DFT results

[r2SCAN+rVV10] Ba5Bi3O [#62]: volume of the unit cell = 1435 Å³, number of atoms in the cell = 36, volume per atom = 39.85 Å³